Calculated properties

ZrPt₂Se₆ in C2/m | HSE06+D3 | volume: 22.9 Å³ per atom